Simulation summary

rhombohedral Ag12Pd5Sr2 [R-3m] by r²SCAN → CIE 1976 lightness 79, a* 2, CIELAB b* 8, chroma (C*ab) 8
orthorhombic ZnPd2Mg2Sc [Pmc2_1] by r²SCAN → CIE 1976 lightness 84, a* 0.00, CIELAB b* 8, chroma (C*ab) 8
SrNiRhAs2 [I-4m2] by r²SCAN → CIE 1976 lightness 70, a* 4, CIELAB b* 5, chroma (C*ab) 7
SrNiAl3 [Pnma] by r²SCAN → CIE 1976 lightness 77, a* 4, CIELAB b* -2, chroma (C*ab) 4
tetragonal Ga5W2 [P4/mbm] by r²SCAN → CIE 1976 lightness 79, a* -1, CIELAB b* 7, chroma (C*ab) 7
Sr2MgIn8 [P4/mmm] by r²SCAN → CIE 1976 lightness 91, a* 0.00, CIELAB b* 1, chroma (C*ab) 1
tetragonal Cu4Ca2GeSi3 [P-4m2] by r²SCAN → CIE 1976 lightness 78, a* 6, CIELAB b* 21, chroma (C*ab) 21
orthorhombic Au6CuPd5 [Immm] by r²SCAN → CIE 1976 lightness 80, a* 2, CIELAB b* 4, chroma (C*ab) 5
orthorhombic NiTmGe [Pnma] by r²SCAN → CIE 1976 lightness 73, a* 2, CIELAB b* 6, chroma (C*ab) 6
Nb2Ni12P7 [P-6] by r²SCAN → CIE 1976 lightness 75, a* 3, CIELAB b* 3, chroma (C*ab) 4
orthorhombic NbZrMn2O8 [Cmmm] by r²SCAN+U → CIE 1976 lightness 56, a* -7, CIELAB b* 3, chroma (C*ab) 8
orthorhombic Pt2BaB [Ima2] by r²SCAN → CIE 1976 lightness 72, a* 6, CIELAB b* 5, chroma (C*ab) 8
triclinic W3V2 [P-1] by r²SCAN → CIE 1976 lightness 79, a* 1, CIELAB b* 1, chroma (C*ab) 2
Zr6BAs2 [P-62m] by r²SCAN → CIE 1976 lightness 80, a* -4, CIELAB b* 15, chroma (C*ab) 16
hexagonal Zr2PTe [P6_3/mmc] by r²SCAN → CIE 1976 lightness 69, a* 0.00, CIELAB b* 5, chroma (C*ab) 5
tetragonal GaRu5V4 [P4/mmm] by r²SCAN → CIE 1976 lightness 82, a* -1, CIELAB b* -2, chroma (C*ab) 2
orthorhombic ZnIrNb2 [Pmmm] by r²SCAN → CIE 1976 lightness 79, a* 0.00, CIELAB b* 2, chroma (C*ab) 2
hexagonal RhNd2Si3 [P6/mmm] by r²SCAN → CIE 1976 lightness 73, a* 2, CIELAB b* 4, chroma (C*ab) 5
monoclinic Ti8C4Bi [C2/m] by r²SCAN → CIE 1976 lightness 71, a* 5, CIELAB b* 0.00, chroma (C*ab) 5
LaIrSn [Pnma] by r²SCAN → CIE 1976 lightness 72, a* 3, CIELAB b* -2, chroma (C*ab) 3
211 MAX phase AlTa2C by r²SCAN → CIE 1976 lightness 72, a* 3, CIELAB b* 4, chroma (C*ab) 5
orthorhombic IrCaSr2 [Pnma] by r²SCAN → CIE 1976 lightness 75, a* 0.00, CIELAB b* 2, chroma (C*ab) 2
hexagonal Sn3Pd2NiLa3 [P-62m] by r²SCAN → CIE 1976 lightness 76, a* 1, CIELAB b* 0.00, chroma (C*ab) 1
orthorhombic NiZrB4 [Cmmm] by r²SCAN → CIE 1976 lightness 74, a* -1, CIELAB b* 7, chroma (C*ab) 7
cubic Zn7Cu [Fm-3m] by r²SCAN → CIE 1976 lightness 95, a* -1, CIELAB b* 2, chroma (C*ab) 3
NiPd5Se8 [F-43m] by r²SCAN → CIE 1976 lightness 79, a* 9, CIELAB b* 3, chroma (C*ab) 10
orthorhombic PdIr5W2 [Amm2] by r²SCAN → CIE 1976 lightness 81, a* 0.00, CIELAB b* -1, chroma (C*ab) 1
monoclinic SnCoAs [P2_1/c] by r²SCAN → CIE 1976 lightness 79, a* 3, CIELAB b* -1, chroma (C*ab) 3
tetragonal CoLaAsN [P4/nmm] by r²SCAN → CIE 1976 lightness 65, a* -3, CIELAB b* -3, chroma (C*ab) 4
YAg6Sn6 [Immm] by r²SCAN → CIE 1976 lightness 86, a* 0.00, CIELAB b* 2, chroma (C*ab) 2
orthorhombic CuLaP2 [Fmm2] by r²SCAN → CIE 1976 lightness 70, a* 1, CIELAB b* -3, chroma (C*ab) 3
Au3InGe [P21/m] by r²SCAN → CIE 1976 lightness 87, a* 1, CIELAB b* 3, chroma (C*ab) 3